Calculated properties

[GFN1-xTB (tight binding)] WZ gallium arsenide: unit cell volume = 96.26 Å³, number of atoms in the cell = 4
[r2SCAN+rVV10] Pd₃CoSe₈ [C2/m]: conventional cell volume (24 atoms) = 465.8 Å³, volume per atom = 19.41 Å³
[HSE06 hybrid DFT] Sm2(CN2)3 [C2/m]: unit-cell volume = 299.4 Å³, number of atoms in the cell = 22, volume per atom = 13.61 Å³
[mBEEF] Ru₃Ti [Imm2]: volume of the unit cell (8 atoms) = 110.2 Å³, volume per atom = 13.77 Å³
[r2SCAN meta-GGA] YLiTe₂ [I4₁/amd]: unit cell volume (Z = 4) = 465.7 Å³
[HSE06 hybrid DFT] CdSiCl6 [R-3]: unit cell volume (hexagonal axes, 24 atoms) = 543.7 Å³
[PBE0] NaLiGeF6 [P312]: cell volume V = 110.2 Å³, number of atoms in the cell = 9
[r2SCAN meta-GGA] Sc3Cu3Se4S2 [Cm]: volume of the unit cell (24 atoms) = 478.5 Å³
[HSE06 hybrid DFT] Be3N2 [P63/mmc]: unit cell volume = 67.20 Å³, number of formula units Z = 2, volume per atom = 6.720 Å³
[SevenNet-0 (machine-learned potential)] shandite Sn₂Co₃S₂: volume of the conventional unit cell (hexagonal axes) = 331.8 Å³, number of formula units Z = 3
[PET-OMat-S (machine-learned potential)] L10 PtCo [P4/mmm]: unit cell volume = 26.90 Å³, number of formula units Z = 1
[r2SCAN meta-GGA] CoZr₂H₅ [I4cm]: cell volume V = 270.1 Å³, number of atoms in the cell = 32
[r2SCAN meta-GGA] Ga₅Zn₄Mg₂ [Immm]: unit cell volume (Z = 2) = 378.6 Å³
[DFT (PBEsol)] zirconium dialuminide [I4₁/amd]: unit-cell volume (24 atoms) = 424.4 Å³
[MACE-MPA-0 (machine-learned potential)] Mn3Rh [Pm-3m]: conventional cell volume = 51.06 Å³, number of atoms in the cell = 4
[r2SCAN meta-GGA] Co₂UAsN [Cmcm]: volume of the unit cell (Z = 4) = 266.4 Å³
[PET-MAD-S 1.6 (machine-learned potential)] zirconium(IV) nitride [I-43d]: unit cell volume = 442.6 Å³, number of formula units Z = 4
[r2SCAN+rVV10] copper: cell volume V (4 atoms) = 45.35 Å³
[PET-OMat-S+D3(BJ) (machine-learned potential)] orthorhombic perovskite strontium stannate [Pnma]: cell volume (Z = 4) = 270.2 Å³
[rev-vdW-DF2] NbMoTe4 [P-6m2]: unit cell volume = 155.2 Å³, number of atoms in the cell = 6
[PET-OMAD-S+D3(BJ) (machine-learned potential)] RuZrN₂ [R-3m]: volume of the unit cell (hexagonal axes) = 121.5 Å³, number of formula units Z = 3
[PET-MAD-S 1.6 (machine-learned potential)] Mo₂NbSc [P2/m]: volume of the unit cell = 69.40 Å³, number of formula units Z = 1, volume per atom = 17.35 Å³
[r2SCAN meta-GGA] DyVO4 [I41/amd]: volume of the conventional unit cell = 318.5 Å³, number of atoms in the cell = 24
[SG4] CdFrCl₃ [Pm-3m]: conventional cell volume (5 atoms) = 144.2 Å³
[DFT (PBEsol)] YAu2Si2 [I4/mmm]: unit-cell volume = 180.0 Å³, number of formula units Z = 2
[r2SCAN meta-GGA] Cu3Al [I4/mmm]: unit cell volume (8 atoms) = 96.40 Å³
[r2SCAN meta-GGA] SrRuBH [P4/nmm]: unit-cell volume = 131.7 Å³, number of formula units Z = 2
[r2SCAN meta-GGA] Cu₇Fe [Fm-3m]: unit cell volume = 372.9 Å³, number of formula units Z = 4
[r2SCAN meta-GGA] Pb₃ZnS₃Se [R3m]: cell volume (hexagonal axes, 24 atoms) = 586.2 Å³
[optB88-vdW] InZn₂Hf₃ [P4/mmm]: conventional cell volume = 116.1 Å³, number of formula units Z = 1
[DFT (PBEsol)] Zn₉Mo [R-3m]: conventional cell volume (hexagonal axes) = 843.6 Å³, number of atoms in the cell = 60
[TM] ordered Sn₀.₄Ge₀.₂Si₀.₄ [R-3m]: unit-cell volume (hexagonal axes, 30 atoms) = 766.1 Å³